DFT results

At the r2SCAN+rVV10 level, LiAl<sub>2</sub>O<sub>6</sub>H<sub>6</sub>Cl layered double hydroxide shows an energy above hull of 0.0 meV/atom, a cohesive energy of 4.55 eV/atom and a density of 2.08 g/cm³.

At the r2SCAN+rVV10 level, Cd2TeS in P-4m2 shows an energy above hull of 39 meV/atom, a cohesive energy of 2.67 eV/atom, a density of 5.40 g/cm³ and a formation energy with spin-orbit coupling of -0.607 eV/atom.

According to r2SCAN, AgBeAsO4 in I-4 has an energy above hull of 11 meV/atom, a cohesive energy of 4.59 eV/atom and a density of 4.84 g/cm³.

At the r2SCAN level, CaScH5 in C2/c shows an energy above hull of 34 meV/atom, a cohesive energy of 3.14 eV/atom and a density of 2.14 g/cm³.

At the r2SCAN+rVV10 level, C2H4AgN5O5 in Cc shows an energy above hull of 408 meV/atom, a cohesive energy of 4.26 eV/atom and a density of 2.88 g/cm³.

According to r2SCAN+U+rVV10, Fr2MnBr5 in I4mm has an energy above hull of 46 meV/atom, a density of 4.82 g/cm³ and a formation energy with spin-orbit coupling of -1.481 eV/atom.

According to r2SCAN+rVV10, monoclinic SnCl<sub>4</sub>·8H<sub>2</sub>O in No. 15 has an energy above hull of 0.0 meV/atom, a cohesive energy of 3.50 eV/atom, a density of 2.10 g/cm³ and a formation energy with spin-orbit coupling of -1.124 eV/atom.

At the r2SCAN level, Cs2GaH5 in I4mm shows an energy above hull of 51 meV/atom, a cohesive energy of 2.21 eV/atom and a density of 3.35 g/cm³.